DFT-r2SCAN predicts that Sm2MoMn3Ge4 (samarium molybdenum manganese germanide) in C222, orthorhombic has a G-modulus of 56 GPa and an elastic modulus (E) of 140 GPa.
MS-PBEl gives AgGaSTe in I212121, orthorhombic (remark: doubtful) a hole effective mass (harmonic mean over directions) of 0.233 m_e.
DFT-r2SCAN gives PbMgCr2O8 in P-3m1 an energy separation between the two highest valence bands of 0.12 eV.
DFT-r2SCAN gives La3ZrPd12 intermetallic in P4/mmm, tetragonal an elastic stiffness constant C11 of 198 GPa, an elastic stiffness constant C12 of 97.1 GPa, an elastic stiffness constant C13 of 97.7 GPa, an elastic stiffness constant C33 of 194 GPa, an elastic stiffness constant C44 of 56.6 GPa and an elastic stiffness constant C66 of 60.7 GPa.
r²SCAN+rVV10 gives Tl3Y2PuS6 (thallium yttrium plutonium sulfide) in C2/m, monoclinic a calculated band gap of 1.0 eV.
DFT-r2SCAN gives Sc5ZrIr4 intermetallic in P4/mmm, tetragonal a DOS at E_F with SOC of 0.54 per eV per atom and a SOC-corrected cohesive energy of 5.99 eV/atom.
a learned potential predicts that ordered CdTe0.25S0.75 in Pmn21, orthorhombic (pair: S Te) has a minimum MLIP antisite pair formation energy (cells relaxed with the MLIP, not with DFT) of 0.09 eV and a MLIP energy of the most stable alternative ordering relative to the crystal (smallest cells, or any cell if clearly below the crystal, relaxed with the MLIP but not DFT) of 1 meV/atom.
HSE06 + SOC predicts that electrons in LiBiPd2O4 in P4/nmm has a 300 K Seebeck coefficient when doped to 1e+18 carriers per cubic centimeter of -466 μV/K, a 300 K Seebeck coefficient when doped to 1e+19 carriers per cubic centimeter of -271 μV/K, a 300 K Seebeck coefficient when doped to 1e+20 carriers per cubic centimeter of -105 μV/K and a 300 K Seebeck coefficient when doped to 1e+21 carriers per cubic centimeter of -30 μV/K.
DFT-r2SCAN gives ScAuGe (scandium gold germanide) in Pnma, orthorhombic a (ρλ)_max (worst transport axis) of 302 ×10⁻¹⁶ Ω m².
DFT-HSE06 predicts that Al3GaGeAs2Se in Cm has a mean separation ⟨d⟩ between gallium and its 4 closest neighbors of 2.496 Å and a mean separation ⟨d⟩ between aluminum and its 4 closest neighbors of 2.473 Å.
r²SCAN+rVV10 and r²SCAN predicts that O7SeTe2 in Pmn21, orthorhombic has a peak center of the strongest Raman line of 83 1/cm, a strongest Raman peak area as % of total spectral area of 10, a Raman scattering efficiency of the most intense mode of 250 ×10⁻⁹ per cm per sr, a summed Raman efficiency ΣS_i (all peaks) of 2500 ×10⁻⁹ per cm per sr and an isotropic average of the electronic dielectric tensor of 4.01.
HSE06 + SOC predicts that a Ga0.4375Al0.5625As/AlAs heterostructure, strained to GaAs (001) has a conduction band discontinuity ΔE_c (positive if higher in AlAs) of -0.243 eV, a valence band discontinuity ΔE_v (positive if higher in Ga0.4375Al0.5625As) of 0.258 eV, a calculated E_g(Ga0.4375Al0.5625As) of 1.956 eV and a calculated E_g(AlAs) of 1.971 eV.
r²SCAN+rVV10 predicts that Tl4SbBr7 in C2/m has a ⟨q_Bader⟩(Tl) of 0.71 e, a ⟨q_Bader⟩(Sb) of 1.41 e and a ⟨q_Bader⟩(Br) of -0.61 e.
DFT-HSE06 gives SSc2Se2 in C2/m, monoclinic a calculated smallest direct gap of 2.366 eV.
r²SCAN+rVV10 gives SiO2-ZnO-B2O3 glass (40 mol% ZnO and 17.6 mol% B2O3, balance SiO2) (remark: a learned potential made the glass) a dens. of 3.063 g/cc, an elastic modulus (E) of 59.414 GPa, an average cation CN of 3.795, a mean nearest-neighbour bond distance of 1.699 Å and a formation energy E_f of -2.438 eV/atom.
r²SCAN+rVV10 predicts that Nb3VS8 (niobium vanadium sulfide) in R-3m, rhombohedral has an unscreened plasma frequency of 1.93 eV, a root-mean-square Fermi velocity of 2.65 ×10⁵ m/s, a product of resistivity and mean free path of 38.0 ×10⁻¹⁶ Ω m², a lowest plasma frequency ω_p of 0.62 eV, a highest plasma frequency ω_p in any direction of 2.32 eV and a ρ × λ (best axis) of 26.5 ×10⁻¹⁶ Ω m².
DD-RSH-CAM predicts that a Li-on-Zn substitution in AsPSiZn in I212121, orthorhombic has a charge-state transition level (0/-) referenced to the VBM of 0.04 eV and a charge-state transition level (0/-) under the CBM of 1.81 eV.
DFT-r2SCAN gives FePt12In3 intermetallic in P4/mmm, tetragonal an E_form of -0.4 eV/atom.
r²SCAN+rVV10 predicts that L12 Ni3Si(110) on hexagonal SrP(10-10) has a minimum distance across the interface d_min of 2.21 Å and an interface dipole potential of 1.82 eV.
vdW-DF-cx gives Co2CrTe4 (cobalt chromium telluride) in P-42m, tetragonal (remark: not the ground state; doubtful: the cell isn't fully relaxed) an average volume per atom of 23 Å3/atom.
r²SCAN with HSE06 band edges predicts that Ba on the Sr site in Ba2SrO3 (barium strontium oxide) in Immm, orthorhombic (under the most favorable growth conditions for the defect) has a formation energy in the -1 charge state with the Fermi level at the valence band maximum of 4.13 eV.
DFT-r2SCAN gives the (100) face of Sr3Hg2 intermetallic in P4/mbm, tetragonal (top layer a half layer of Sr, then Hg) a work function of 2.6 eV.
r²SCAN+rVV10 predicts that Rb5I4Br in Immm has an electron DOS effective mass of 0.35 m_e, a conduction-band effective DOS at room temperature of 5.2e+18 per cm³, an energy of the next conduction band above the lowest one of 0.88 eV, a valence-band hole effective mass of 3.0 m_e, an effective hole mass for density of states calculations of 3.6 m_e and a VB effective density of states at room temperature of 1.7e+20 per cm³.
DFT-r2SCAN gives Zr6CuZn intermetallic in Pm-3, cubic an incompressibility of 102 GPa.
r²SCAN+rVV10 predicts that Cs8AuCl3 in C2/m has a number of interstitial electrons per formula unit of 0.82.
DFT-HSE06 gives a Sr-on-Ag substitution in KAgO (potassium silver oxide) in I4/mmm, tetragonal (remark: further charges may be stable) a charge-state transition level (+/0) referenced to the VBM of 2.61 eV and a charge-state transition level (+/0) under the CBM of 0.33 eV.
DFT-r2SCAN gives scheelite-type BaWO4 in I41/a a hole effective mass in the ab plane of 3.6 m_e and a hole effective mass along the c axis of 9.3 m_e.
DFT-r2SCAN gives YTa3C4 in Cmmm an average QTAIM atomic volume of Y of 11.6 Å3, an average QTAIM atomic volume of Ta of 11.3 Å3 and an average QTAIM atomic volume of C of 12.7 Å3.
DFT-r2SCAN predicts that Y2PdGe3 (yttrium palladium germanide) in Fmmm, orthorhombic has a reflectance (λ = 450 nm) of 48 %, a reflectance (λ = 550 nm) of 51 %, a reflectance (λ = 633 nm) of 50 % and a reflectance (λ = 650 nm) of 50 %.
optB88-vdW gives sillenite Bi12GeO20 an isotropic shear modulus of 32.9 GPa, an effective isotropic Young modulus Y of 83.4 GPa, an orientation-averaged Poisson's ratio of 0.267, an elastic stiffness c11 of 122 GPa, an elastic stiffness c12 of 28.4 GPa and an elastic stiffness c13 of 28.4 GPa. Experiment gives it a shear modulus of 32 GPa, a Young's modulus of 82 GPa, a Poisson's ratio of 0.28, a C11 of 128 GPa (point group 23, single crystal) and a C12 of 29.42 GPa (single crystal).
DFT-r2SCAN predicts that Tl2Ti2O7 (thallium titanium oxide) in C2/m, monoclinic has an ε_∞ (r2SCAN) of 4.92.
r²SCAN+U predicts that RbPuRuO6 (rubidium plutonium ruthenium oxide) in Imma, orthorhombic has a calculated band gap of 0.4 eV.